{"compound": "Bi7SbS12", "space_group": "Pm", "method": "MS1", "remark": "doubtful: it includes the strain energy of another functional's geometry", "enthalpy of formation [eV per atom]": -0.27}